orthorhombic CrVO4 in Cmcm
functional: DFT (r2SCAN)
phonon mean free path at which the normalized cumulative κ$_{L}$ reaches 0.5 (BTE with r2SCAN, T = 300 K): 74.2 nm
4-phonon to total scattering rate ratio for heat-carrying modes (phonon BTE, r2SCAN, 300 K): 3.0 %

C$_{4}$H$_{5}$FO$_{2}$ in No. 14
functional: r²SCAN+rVV10
electron effective mass along the a axis: 1.7 mₑ
electron effective mass perpendicular to the ab plane: 4.9 mₑ
m$_{e}$* along b: 6.4 mₑ

Sr2Ca3Sb4 in P21/c, (100) surface, ending in Sb over Sr
functional: r²SCAN+rVV10
azimuthally averaged tensile surface stress: 0.3 N/m

Sr$_{2}$CaBN$_{3}$ in No. 123
functional: DFT (r2SCAN)
energy above hull (E$_{hull}$): 18 meV per atom
E$_{coh}$: 4.89 eV atom⁻¹
mass density: 3.85 g/cm³

Rb$_{2}$CoVS$_{4}$ in No. 70
functional: r²SCAN+rVV10
computed E$_{gap}$: 0.77 eV

NiAu$_{5}$Zn$_{6}$ in No. 71
functional: DFT (r2SCAN)
formation enthalpy: -0.20 eV atom⁻¹

ReCl3 in R-3m, at 300 K
functional: r²SCAN+rVV10
phonon frequency below which 50% of the heat is carried: 21 cm-1
phonon frequency below which 90% of the heat is carried: 58 cm-1

SrGeIrO6 in P-31c
functional: r²SCAN shifted to the HSE06 gap
computed absorption onset energy minus bandgap: 0.12 eV
direct absorption edge (α = 10 μm⁻¹): 2.11 eV
ideal PCE at 0.5 μm absorber thickness (direct transitions only): 23.8 %

NiVO$_{4}$ in No. 12, neutral missing O atom ($\mathrm{Va_{O}}$), Wyckoff 4i, x = 0.14, y = 0, z = 1.0, oxygen-rich growth
functional: r²SCAN+U
E$_{f}$: 0.05 eV

ScHfPSe in No. 160
functional: DFT (r2SCAN)
unscreened Drude plasma frequency ħω_p: 1.91 eV
lowest principal unscreened plasma frequency: 1.28 eV
lowest plasmon energy: 19.24 eV
solar energy absorption of an opaque layer: 51 %
T$_{lum}$ (film thickness 10 nm): 44 %
width of the photon-energy range with hyperbolic dispersion: 0.00 eV

Th(111)/AlN(0001)A Schottky contact
functional: r²SCAN+rVV10 with HSE06 band edges
remark: this method failed a lab check: a barrier's change between two metals on one substrate
electron injection barrier: 2.61 eV
hole injection barrier: 3.04 eV

BiMg$_{2}$MnO$_{6}$ in No. 63
functional: r²SCAN+U shifted to the HSE06 gap
refractive index along the a axis at 589 nm: 2.11
refractive index at 589 nm for light polarized along b: 2.03
refractive index at 589 nm for light polarized along c: 2.09

PbSi$_{3}$ in No. 12
functional: PET-OMat-S (machine-learned potential)
frequency of the lowest Γ-point optical mode (negative values denote imaginary frequencies): 31.73 cm-1

TlTmTe2 in R-3m, at 300 K
functional: r²SCAN+rVV10
median mean free path Λ of thermal energy carriers: 15 nm
median group velocity of heat-carrying phonons: 1.4 km s⁻¹
median relaxation time τ of the heat carriers: 10 ps

Co$_{3}$Ni$_{2}$AgIn$_{2}$ in No. 160
functional: r²SCAN+rVV10
D(E) averaged from about 0.2 eV below to about 0.2 eV above E$_{F}$: 0.736 states/eV per atom
spin polarization near E$_{F}$: -60.18 %
highest spin moment of any atom: 1.841 μB

BaBi2O4 in C2/m, Ni on Bi's site, site 4i at 0.43 0 0.74, in the growth that favours it most
functional: r²SCAN+rVV10 with HSE06 band edges
charge-state 0 formation energy (E$_{F}$ at the VB maximum): 1.53 eV
charge-state -1 formation energy (E$_{F}$ at the VB maximum): 3.55 eV
charge-state -2 formation energy (E$_{F}$ at the VB maximum): 7.48 eV

TlNiO$_{3}$ in No. 62, (001) slab, film 10.4 angstroms in thickness
functional: DFT-PBEsol
remark: doubtful
surface energy: 1.01 J m-2

TiPdCoGa in No. 216
functional: MACE-MPA-0 (machine-learned potential)
frequency of the lowest Γ-point optical mode (negative values denote imaginary frequencies): 134.8 cm-1

MoNiRh in Imm2
functional: DFT (r2SCAN)
Mo 4d PDOS at E$_{F}$ (states/eV/Mo atom): 0.75
Ni 3d PDOS at E$_{F}$ (states/eV/Ni atom): 0.69
Rh 4d PDOS at E$_{F}$ (states/eV/Rh atom): 0.47

Hg$_{3}$Mo$_{8}$Se$_{16}$ in No. 164
functional: MPB, on r²SCAN+rVV10 with the gap of HSE06
smallest distance between the centers of two waveguides for 1550 nm light: 868 nm

GdTi$_{0.875}$V$_{0.125}$O$_{3}$ in No. 62, statistically disordered mixed crystal
functional: r²SCAN+U
E$_{mix}$: -0.7 meV per atom
enthalpic interaction parameter: -0.033 eV per shared site
net magnetic spin moment μ$_{spin}$: 1.18 Bohr magnetons per atom
mass density: 7.12 g/cm³
excess volume relative to Vegard's law: 0.0 %

Mg$_{4}$ZrPt$_{15}$ in No. 123
functional: DFT (r2SCAN)
real dielectric function ε$_{1}$(633 nm): 4.4
absorptive part ε$_{2}$ of the complex permittivity for 633 nm light: 31

Ba$_{2}$WS$_{5}$ in No. 107, 300 K
functional: r²SCAN+rVV10
a-axis lattice thermal conductivity: 1.1 W/(m K)
κ$_{lat}$ (b axis): 1.1 W/(m K)
phonon thermal conductivity parallel to c: 0.96 W/(m K)

C$_{12}$H$_{7}$N$_{3}$OS in No. 9
functional: hybrid DFT (HSE06)
computed minimum vertical gap between the valence and conduction bands: 3.91 eV
computed band gap with SOC: 3.89 eV

Ca$_{2}$InRhO$_{6}$ in No. 14
functional: DFT (r2SCAN)
pressure coefficient of the band gap dE_g/dP: -7.4 meV/GPa
computed dE_g/d ln V: 1.16 eV
computed slope of the minimum direct gap vs. ln(V/V$_{0}$): 1.13 eV
logarithmic volume derivative of the magnetic moment: 0.31
bulk modulus under hydrostatic loading: 157 GPa

KGd(SeO4)2 in P-3m1
functional: DFT (r2SCAN)
Se–O nearest-neighbor distance: 1.61 Å
Gd–O nearest-neighbor distance: 2.27 Å
K–O nearest-neighbor distance: 2.93 Å

HfNi$_{4}$P$_{2}$ in No. 136
functional: DFT (r2SCAN)
absolute value of eQV_zz/h at the nickel nucleus: 9.14 MHz
maximum nickel nuclear quadrupole resonance (NQR) frequency: 4.81 MHz
V$_{zz}$ at the P nucleus: 0.76 ×10²¹ V/m²
EFG asymmetry parameter η at the P site: 0.01

CuAsO$_{3}$ in No. 148, (10-11) slab, O termination above As
functional: DFT (r2SCAN)
WF: 5.87 eV

HfAl in No. 166
functional: DFT (r2SCAN)
remark: the magnetic order is undecided
maximum on-site magnetic moment: 0.05 μB
μ$_{0M}$: 0.01 T
modulus of the electron spin polarization P(E$_{F}$): 1 %
FM stabilisation energy against the most favourable competing order: 1 meV per magnetic atom

Au3In in P63/mmc
functional: DFT (r2SCAN)
absorptive part ε$_{2}$ of the interband dielectric function averaged from 800 to 2500 nm: 5.7

ScNiRhGe$_{3}$ in No. 139
functional: DFT (r2SCAN)
DOS at the Fermi level: 0.37 per eV per atom

NaCdPO$_{4}$ in No. 62
functional: DFT (r2SCAN)
formation enthalpy: -2.21 eV atom⁻¹